Calculated properties

AlCu (space group No. 166) was studied in PET-OMat-S (machine-learned potential), where its cell volume (hexagonal axes) equals 81.68 Å³, its number of atoms in the cell equals 6 and its volume per atom equals 13.61 Å³.

MgVCo₄Ga₂ (space group No. 123) was studied in MACE-MPA-0 (machine-learned potential), where its cell volume (Z = 1) equals 97.74 Å³ and its volume per atom equals 12.22 Å³.

PtCoNi₂Ge₂Si₂ (space group No. 6) was studied in GGA-PBEsol, where its cell volume equals 105.2 Å³, its number of formula units Z equals 1 and its volume per atom equals 13.15 Å³.

Within r²SCAN, VAgAl (space group P4/nmm) is found to have a cell volume (Z = 2) of 90.84 Å³.

Within GGA-PBEsol, SrCa₅V₄O₁₄ (space group No. 38) is found to have a cell volume of 545.1 Å³ and a number of atoms in the cell of 48.

Within vdW-DF-cx, BiCdO₂Cl (space group No. 11) is found to have a cell volume of 186.8 Å³, a number of formula units Z of 2 and a volume per atom of 18.68 Å³.

Within DFT-LDA, α-CdSO₄ (space group No. 31) is found to have a cell volume (Z = 2) of 138.9 Å³.

Si₂CGe (space group No. 160) was studied in PET-MAD-S 1.6 (machine-learned potential), where its cell volume (hexagonal axes, 12 atoms) equals 181.7 Å³.